SrAcAlO4 (C2/m) by a symmetry test for piezoelectricity => largest harvesting figure e31,f²/ε 0.0 GPa, hydrostatic piezoelectric coefficient 0.0 pC/N, largest piezoelectric shear coefficient 0.0 pC/N, largest coupling of a shear thickness vibration 0.0 %